First-principles data

formula & space group & functional & result \\
\hline
NaMn2F6 & Cmmm & r2SCAN+U & conventional cell volume 463.7 Å³; number of atoms in the cell 36; volume per atom 12.88 Å³ \\
HfPd2Cu & I4/mmm & optB88-vdW & conventional cell volume 124.7 Å³; number of formula units Z 2; volume per atom 15.59 Å³ \\